Cs3LaLu2S6 in Cm; DD-r²SCANH; computed band gap: 4.05 eV
rhombohedral V₃CS₂ in R3̄m, #166; r²SCAN; computed band gap: 0.00 eV
monoclinic Pb₃U₂Se₈ in C2/m, #12; r²SCAN+rVV10; computed band gap: 0.59 eV
tetragonal InAl₂P₂As in I4̄m2, #119; GW (G0W0 from PBE); computed band gap: 2.14 eV
TiAuGa in F-43m; HSE06; computed band gap: 0.97 eV
Cr2Ag2SbS6 in C2/m, (010) surface, 16.1 Å film; HSE06; computed band gap: 0.78 eV
hexagonal SrPdP in P6̄m2, #187; OFR2; computed band gap: 0.00 eV
tetragonal Rb₃Mn₂Br₇ (001) in I4/mmm, #139, film 13.6 angstroms in thickness; HISS (remark: not the ground state); computed band gap: 3.88 eV
tetragonal Sc₂MnAgC in P4/mmm, #123, +1.5% uniaxial deformation along [001], cell otherwise fixed; r²SCAN+rVV10; computed band gap: 0.00 eV
monoclinic CeNpAsO in P2₁, #4; r²SCAN+rVV10; computed band gap: 0.00 eV
orthorhombic PNO in I2₁2₁2₁, #24, ε_[100] = -1.6%, uniaxial; HSE06; computed band gap: 6.69 eV
rhombohedral CsNpTe₂ in R3̄m, #166; HSE06; computed band gap: 1.25 eV